Simulation summary

Within PBEsol, Hg₅Mg₂S₇ [R3m] is found to have a unit cell volume (hexagonal axes, 42 atoms) of 1030 Å³ and a volume per atom of 24.53 Å³.
Within r²SCAN, VSbO₅ [C2/c] is found to have a unit cell volume (Z = 4) of 403.2 Å³.
Within HSE06, Au2HgSiTe4 [I-42m] is found to have a unit cell volume of 493.2 Å³ and a number of formula units Z of 2.
Within MACE-MPA-0 (machine-learned potential), VZrCN [P4/nmm] is found to have a unit cell volume (Z = 2) of 87.72 Å³.